Calculated properties

compound; space group; method; remark; result
orthorhombic KBeH₃; P2₁2₁2₁; r2SCAN+rVV10; -; total magnetic moment per formula unit 0.00 μB
Zr3WN6; Iba2; r2SCAN+rVV10; -; magnetic moment per formula unit 0.00 μB
orthorhombic LaInGa₂O₆; Ibca; r2SCAN+rVV10; -; magnetic moment 0.00 μB/formula unit
monoclinic BaCu₆O₄; P2₁/c; r2SCAN+U; -; total spin moment per formula unit 0.00 μB
hexagonal Mo₂CrN; P6₃/mmc; LDA; -; magnetic moment 0.00 μB/formula unit
trigonal NbWMn₄; P3̄m1; r²SCAN; -; net magnetic moment 0.00 μB/formula unit
tetragonal InMnSn; P4/nmm; HSE06; other calculations of this phase find no net moment; total spin moment per formula unit 4.05 μB
trigonal KTiCd₅; P3m1; r²SCAN; -; net moment 0.09 μB/formula unit
triclinic FeSc₂VO₆; P1; r2SCAN+U; -; total magnetic moment 0.00 μB/formula unit
famatinite-type InGa₃P₄; -; HSE06+D3; -; magnetic moment per formula unit 0.00 μB
orthorhombic Cs₂CuSbBr₆; Amm2; HSEsol; -; magnetic moment per formula unit 0.00 μB
Sr2FeSi2O7; P-421m; r2SCAN+U; -; total magnetic moment per formula unit 0.00 μB
trigonal Li₂WF₆; P3̄1m; r2SCAN+U; the magnetic order is undecided; total magnetic moment per formula unit 2.00 μB
hexagonal CsCoCl₃; P6₃/mmc; LDA; other calculations of this phase find no net moment; magnetic moment 3.0 μB/formula unit
trigonal Zr₃Mn₈Al; P3m1; PBEsol; "doubtful: differences from other cells or methods may come from unequal k-meshes, smearings or other settings; other calculations of this phase find no net moment"; total spin moment per formula unit 0.84 μB
Rh3Co4Ru; Cm; r²SCAN; another spin order may be lower; magnetic moment 11.81 μB per formula unit
monoclinic K₃CrBr₅F; Pm; r2SCAN+U; -; magnetic moment 0.00 μB/formula unit
Rb2NaYbF6; Fm-3m; HSE06; -; total magnetic moment per formula unit 1.0 μB
perovskite YGaO3; Pnma; r²SCAN; -; total spin moment 0.00 μB/formula unit
tetragonal U₂RhC₂; I4/mmm; optB86b-vdW; -; magnetic moment 1.63 μB/formula unit
tetragonal Ag₃TaS₄; I4̄2m; r2SCAN+rVV10; -; magnetic moment 0.00 μB per formula unit
rhombohedral ZnAlAsS; R3m; HSE06+D3; -; magnetic moment 0.00 μB/formula unit
berthierite (FeSb₂S₄); Pnma; r2SCAN+D4; in its own antiferromagnetic order; net moment 0.00 μB per formula unit
tetragonal Sr₂PtTiO₆; I4/m; HSE06; -; total magnetic moment 0.00 μB per formula unit
wolframite-type FeWO₄; -; AM05; in its own antiferromagnetic order; magnetic moment per formula unit 0.00 μB
tetragonal NdCuGa₃; I4mm; PBEsol; other calculations of this phase find no net moment; total magnetic moment 3.41 μB per formula unit
trigonal Li₄BiCuS₄; P3̄m1; r2SCAN+D4; -; magnetic moment per formula unit 0.00 μB
hexagonal BeMoN₂; P6₃mc; r²SCAN; -; total magnetic moment per formula unit 0.00 μB
L12 NiPt₃; -; PBEsol; other calculations of this phase find no net moment; magnetic moment 1.05 μB per formula unit
rhombohedral RbPt₂S₃; R3̄m; r²SCAN; -; net magnetic moment 0.00 μB per formula unit
hexagonal Zr₂VFe₃; P6₃/mmc; PBEsol; -; magnetic moment 0.00 μB/formula unit
orthorhombic MgAl₂GeN₄; Pmn2₁; HSE06; -; total spin moment 0.00 μB/formula unit